With HSE06, we obtain for Na2MoOCl5 (I4mm) (remark: another spin order may be lower) a total spin moment of 1.00 μB/formula unit.
With r2SCAN, we obtain for CaBa (Fd-3m, no. 227) a total moment μ_tot of 0.00 μB per formula unit.
Calculations on L12 Pt3Mn (Pm-3m, no. 221) with r2SCAN yield a magnetic moment per formula unit of 4.55 μB.
With HSE06, we obtain for CaSr2 (Pnma, no. 62) a total spin moment of 0.00 μB per formula unit.
Calculations on WLa4Si5O18 (P1, no. 1) with r2SCAN yield a magnetic moment of 2.00 μB per formula unit.
With PBE, we obtain for CrGeTe2 (Pnnm, no. 58) (remark: another spin order may be lower) a total spin moment of 4.00 μB/formula unit.
Calculations on rock-salt GdAs with HSE06 (remark: other calculations of this phase find no net moment) yield a net moment per formula unit of 7.02 μB.
With r2SCAN+U, we obtain for NpWO6 (P4/nmm) (remark: the magnetic order is undecided) a total moment μ_tot of 0.00 μB per formula unit.